DFT results

SevenNet-0 (machine-learned potential) predicts that Ba2Ag2ZrSe4S [Cm] has a cell volume V (20 atoms) of 542.5 Å³.

HSE06 hybrid DFT gives Mg<sub>2</sub>Zn<sub>3</sub>SSe<sub>4</sub> [R3m, #160] a cell volume V (hexagonal axes, 30 atoms) of 709.5 Å³.

r2SCAN+D3(BJ) gives Sn2S3Se [Cm] a cell volume V of 286.1 Å³ and a number of atoms in the cell of 12.

PET-OMat-S (machine-learned potential) predicts that CsLi2P [Pmmn] has a cell volume V (Z = 2) of 203.5 Å³ and a volume per atom of 25.43 Å³.

r2SCAN+rVV10 predicts that Bi<sub>2</sub>GeS<sub>5</sub> [P-1, #2] has a cell volume V (16 atoms) of 391.5 Å³.

r2SCAN meta-GGA predicts that TlPr<sub>7</sub>V<sub>4</sub>O<sub>16</sub>(AsO<sub>4</sub>)<sub>4</sub> [I-42m, #121] has a cell volume V of 1394 Å³ and a number of formula units Z of 2.

PET-OMat-S+D3(BJ) (machine-learned potential) gives Al3P2As [P-4m2] a cell volume V of 252.7 Å³ and a number of formula units Z of 2.

GFN1-xTB (tight binding) gives Ti<sub>3</sub>TaCN<sub>3</sub> [P4/mmm, #123] a cell volume V (8 atoms) of 69.35 Å³.

HSE06 hybrid DFT predicts that Pd<sub>3</sub>TiO<sub>5</sub> [P2/m, #10] has a cell volume V (36 atoms) of 418.7 Å³.

r2SCAN meta-GGA predicts that K<sub>2</sub>Sn(NH<sub>2</sub>)<sub>6</sub> [R-3, #148] has a cell volume V (hexagonal axes) of 693.0 Å³ and a number of formula units Z of 3.

r2SCAN+rVV10 predicts that Pt<sub>14</sub>Te<sub>25</sub> [P3, #143] has a cell volume V of 947.3 Å³ and a number of atoms in the cell of 39.

r2SCAN meta-GGA predicts that Mg<sub>2</sub>Zn<sub>2</sub>Ga<sub>7</sub> [C2/m, #12] has a cell volume V of 399.3 Å³ and a number of formula units Z of 2.

optB88-vdW predicts that Ca<sub>2</sub>SnGeO<sub>6</sub> [I4/m, #87] has a cell volume V of 239.8 Å³, a number of formula units Z of 2 and a volume per atom of 11.99 Å³.

r2SCAN meta-GGA gives Pd<sub>8</sub>Se [I4/mmm, #139] a cell volume V of 272.9 Å³, a number of formula units Z of 2 and a volume per atom of 15.16 Å³.

MACE-MPA-0 (machine-learned potential) gives Cu2SnSiO6 [R3] a cell volume V (hexagonal axes) of 326.4 Å³ and a number of formula units Z of 3.

r2SCAN meta-GGA gives Mn<sub>8</sub>Os<sub>2</sub>SiGe [C2/m, #12] a cell volume V (24 atoms) of 327.8 Å³.

GGA-PBEsol predicts that HfZrTi<sub>4</sub>N<sub>6</sub> [C2, #5] has a cell volume V (Z = 2) of 243.3 Å³.

MS-PBEl gives Ge2ZrTiO8 [Cmm2] a cell volume V of 257.0 Å³ and a number of atoms in the cell of 24.

r2SCAN+rVV10 predicts that α-SnO [P4/nmm, #129] has a cell volume V of 68.64 Å³ and a number of formula units Z of 2.

GGA-PBEsol gives Fe<sub>5</sub>Ni [P4/mmm, #123] (remark: not the ground state) a cell volume V (Z = 1) of 66.05 Å³ and a volume per atom of 11.01 Å³.

DFT-LDA gives CaLaAgGa [F-43m] a cell volume V (Z = 4) of 385.8 Å³ and a volume per atom of 24.11 Å³.

PET-OMAD-S (machine-learned potential) gives InAlAsN [Pmm2, #25] (remark: doubtful: it relaxed to a cell whose proportions differ from the given one's by over 8%) a cell volume V (4 atoms) of 72.77 Å³.

HISS gives ZrTaSi [P-62m, #189] a cell volume V (Z = 3) of 159.5 Å³.

GGA-PBEsol gives Sc<sub>2</sub>O<sub>3</sub> [R-3c, #167] a cell volume V (hexagonal axes) of 345.2 Å³ and a number of formula units Z of 6.

MACE-MPA-0 (machine-learned potential) gives Ga<sub>2</sub>Al<sub>2</sub>AsSb<sub>3</sub> [Pm, #6] a cell volume V of 225.0 Å³ and a number of formula units Z of 1.

PBE+D2 predicts that Co2PI [P-6m2] has a cell volume V (4 atoms) of 61.61 Å³.

GGA-PBE gives simple cubic Bi [Pm-3m, #221] a cell volume V of 35.21 Å³ and a number of atoms in the cell of 1.

MS1 predicts that Ti2Ni4InGa [P4/mmm] has a cell volume V of 106.9 Å³ and a number of formula units Z of 1.

DFT-LDA gives SnSi<sub>3</sub> [C2/m, #12] a cell volume V of 359.8 Å³ and a number of formula units Z of 4.

r2SCAN+U predicts that Ba2Pb2CuFeO6 [Pnc2] has a cell volume V of 406.3 Å³ and a number of atoms in the cell of 24.

GGA-PBEsol predicts that YCrB<sub>4</sub> [Pbam, #55] has a cell volume V of 228.7 Å³ and a number of atoms in the cell of 24.

PET-OMAD-S (machine-learned potential) predicts that Ti<sub>2</sub>PdNi<sub>3</sub>Al<sub>2</sub> [P3m1, #156] has a cell volume V (8 atoms) of 108.7 Å³.